YAlTa2O8 [I-4] / DFT (PBEsol) / cell volume V (24 atoms) 256.4 Å³
Ca3HgTl [I4/mcm] / r2SCAN meta-GGA / cell volume V 2473 Å³ / number of atoms in the cell 80 / volume per atom 30.91 Å³